Computed values

## bilayer of MoCoTeO6
r2SCAN+rVV10 results
remark: this method failed a lab check: normal stiffness
normal interface stiffness (Knn): 116.1 GPa/nm